Computed values

LAK run on Mg3ZnO4 (P-6m2), +1.5% biaxial strain in the (0001) plane finished: energy relative to the unstrained cell = 3.607 meV/atom, mean in-plane stress, positive in tension = 3.545 GPa
Stillinger-Weber (force field) run on 15R-ZnS (R3m), -4.5% uniaxial strain along [1-100], other dimensions held finished: energy relative to the unstrained cell = 20.87 meV/atom, uniaxial stress, positive in tension = -9.334 GPa
rigid-ion Morse (force field) run on CaSnO3 (R-3), +1.5% shear strain between [0001] and [1-100] finished: energy relative to the unstrained cell = 0.596 meV/atom, shear stress = 0.945 GPa
PET-MAD-S 1.6+D3(BJ) (machine-learned potential) run on In3PAsSb (Pm), -3.6% uniaxial strain along [100], other dimensions held finished: energy relative to the unstrained cell = 11.21 meV/atom, uniaxial stress, positive in tension = -3.518 GPa
DFT-LDA run on Ca2Al2Se5 (P-3m1), +1.5% biaxial strain in the (0001) plane finished: energy relative to the unstrained cell = 3.290 meV/atom, mean in-plane stress, positive in tension = 1.382 GPa
r²SCAN+D3(BJ) run on Ge2S3H2 (R-3), +0.75% biaxial strain in the (0001) plane finished: energy relative to the unstrained cell = 0.049 meV/atom, mean in-plane stress, positive in tension = 0.153 GPa
SevenNet-l3i5+D3(BJ) (machine-learned potential) run on InGaAl4P6 (P3m1), -2% biaxial strain in the (0001) plane finished: energy relative to the unstrained cell = 9.329 meV/atom, mean in-plane stress, positive in tension = -3.668 GPa
rVV10 run on ThSe2Cl2 (C2/m), -3% biaxial strain in the (001) plane finished: energy relative to the unstrained cell = 11.07 meV/atom, mean in-plane stress, positive in tension = -2.052 GPa
MACE-MPA-0+D3(BJ) (machine-learned potential) run on Ba3NiO4 (R-3c), +2.4% uniaxial strain along [11-20], other dimensions held finished: energy relative to the unstrained cell = 4.165 meV/atom, uniaxial stress, positive in tension = 2.805 GPa
SG4 run on Rb3CuI2 (Immm), +1.5% biaxial strain in the (001) plane, other dimensions held finished: energy relative to the unstrained cell = 1.163 meV/atom, mean in-plane stress, positive in tension = 0.276 GPa
GGA-PBEsol run on Cs2InF5 (P4/mmm), +1.5% biaxial strain in the (001) plane, other dimensions held finished: energy relative to the unstrained cell = 0.980 meV/atom, mean in-plane stress, positive in tension = 0.497 GPa
rev-vdW-DF2 run on WTiS2Se2 (P-6m2), +1.2% biaxial strain in the (0001) plane finished: energy relative to the unstrained cell = 3.557 meV/atom, mean in-plane stress, positive in tension = 2.414 GPa
SevenNet-0 (machine-learned potential) run on Zr3O (R-3c), +3% biaxial strain in the (11-20) plane, other dimensions held finished: energy relative to the unstrained cell = 20.37 meV/atom, mean in-plane stress, positive in tension = 5.616 GPa
PET-OMat-S (machine-learned potential) run on LuNi5 (P6/mmm), +3% uniaxial strain along [0001] finished: energy relative to the unstrained cell = 8.839 meV/atom, uniaxial stress, positive in tension = 7.113 GPa
GGA-PBEsol run on GaAl2P3 (P3m1), +3% uniaxial strain along [0001] finished: energy relative to the unstrained cell = 8.330 meV/atom, uniaxial stress, positive in tension = 4.438 GPa
MACE-MPA-0 (machine-learned potential) run on RuAg2Cu3 (P3m1), +2.4% biaxial strain in the (0001) plane, other dimensions held finished: energy relative to the unstrained cell = 15.09 meV/atom, mean in-plane stress, positive in tension = 6.439 GPa
PET-OMat-S (machine-learned potential) run on USiS (P4/nmm), +2.4% biaxial strain in the (001) plane finished: energy relative to the unstrained cell = 18.02 meV/atom, mean in-plane stress, positive in tension = 6.038 GPa
CHGNet 0.3.0 (machine-learned potential) run on L12 CrPt3, -1.5% biaxial strain in the (110) plane finished: energy relative to the unstrained cell = 3.513 meV/atom, mean in-plane stress, positive in tension = -2.419 GPa
GGA-PBEsol run on Cu7Sn3 (C2/m), +1.5% uniaxial strain along [001] (remark: doubtful: the k-mesh, or the interpolation on it, may be too coarse) finished: energy relative to the unstrained cell = 0.362 meV/atom, uniaxial stress, positive in tension = 0.238 GPa
PET-MAD-S 1.6 (machine-learned potential) run on CaGeO3 perovskite (Pnma), -2.25% biaxial strain in the (100) plane, other dimensions held finished: energy relative to the unstrained cell = 16.67 meV/atom, mean in-plane stress, positive in tension = -12.06 GPa
MACE-MPA-0 (machine-learned potential) run on Hf2MoCo6Al3 (P4/mmm), +3.6% biaxial strain in the (001) plane finished: energy relative to the unstrained cell = 10.85 meV/atom, mean in-plane stress, positive in tension = 2.729 GPa
BEEF-vdW run on NiPtAg2O4 (P2/m), -1.5% uniaxial strain along [010] finished: energy relative to the unstrained cell = 1.832 meV/atom, uniaxial stress, positive in tension = -2.864 GPa
Stillinger-Weber (force field) run on Hg3Zn3Se4Te2 (P3m1), +3% biaxial strain in the (0001) plane finished: energy relative to the unstrained cell = 13.52 meV/atom, mean in-plane stress, positive in tension = 2.622 GPa
r²SCAN run on CdSiN2 (I-42d), +1.2% biaxial strain in the (001) plane finished: energy relative to the unstrained cell = 2.178 meV/atom, mean in-plane stress, positive in tension = 2.512 GPa